DFT results

InSbO4 (space group P3121)
functional: MACE-MPA-0 (machine-learned potential)
conventional cell volume: 341.5 Å³
number of atoms in the cell: 18

double perovskite Ba2YbTaO6
functional: RPBE
unit cell volume: 624.8 Å³
number of formula units Z: 4